| Compound | Theory | Computed energy gap of SnS2 [eV] | Computed energy gap of MgPSe3 [eV] |
|---|---|---|---|
| vertical MgPSe3/SnS2 heterostructure of monolayers | HSE06 with r2SCAN's spin-orbit shift | 2.46 | 3.04 |